r2SCAN+rVV10 predicts that GaSO₄F (space group Cm, monoclinic) has a strongest Raman line above 50 cm⁻¹ of 1025 cm⁻¹, a scattering efficiency of the strongest Raman line above 50 cm⁻¹ of 39.2 10⁻⁹ per cm and steradian, a scattering efficiency of all the Raman lines above 50 cm⁻¹, longitudinal ones aside of 164.4 10⁻⁹ per cm and steradian, a share of the strongest Raman line in the spectrum's area of 24 % and a highest vibration at Γ, without the longitudinal shift of 1164 cm⁻¹.

r2SCAN+rVV10 gives RhCuRb₂F₆ (space group Fm3̄m, cubic) a strongest Raman line above 50 cm⁻¹ of 364 cm⁻¹, a scattering efficiency of the strongest Raman line above 50 cm⁻¹ of 338803 10⁻⁹ per cm and steradian, a scattering efficiency of all the Raman lines above 50 cm⁻¹, longitudinal ones aside of 532001 10⁻⁹ per cm and steradian, a share of the strongest Raman line in the area of all above 50 cm⁻¹, longitudinal ones aside of 64 % and a highest vibration at Γ, without the longitudinal shift of 467 cm⁻¹.

DFT-r2SCAN gives Nb₃N₅ (space group Cmcm, orthorhombic) a strongest Raman line above 50 cm⁻¹ of 142 cm⁻¹, a scattering efficiency of the strongest Raman line above 50 cm⁻¹ of 18327.9 10⁻⁹ per cm and steradian, a scattering efficiency of all the Raman lines above 50 cm⁻¹, longitudinal ones aside of 51666.1 10⁻⁹ per cm and steradian, a share of the strongest Raman line in the spectrum's area of 35 % and a highest vibration at Γ, without the longitudinal shift of 843 cm⁻¹.

DFT-PBEsol predicts that GeSiO₄ (space group I4̄, tetragonal) has a strongest Raman line above 50 cm⁻¹ of 382 cm⁻¹, a scattering efficiency of the strongest Raman line above 50 cm⁻¹ of 203.6 10⁻⁹ per cm and steradian, a scattering efficiency of all the Raman lines above 50 cm⁻¹, longitudinal ones aside of 267.9 10⁻⁹ per cm and steradian, a share of the strongest Raman line in the area of all above 50 cm⁻¹, longitudinal ones aside of 76 % and a highest vibration at Γ, without the longitudinal shift of 992 cm⁻¹.